First-principles data

VCr3AlS8 [R3m, rhombohedral] by r2SCAN meta-GGA => Al root mean square displacement (1D RMSD) at 298 K 0.080 angstrom, Cr root mean square displacement (1D RMSD) at 298 K 0.079 angstrom, V root mean square displacement (1D RMSD) at 298 K 0.088 angstrom, S root mean square displacement (1D RMSD) at 298 K 0.082 angstrom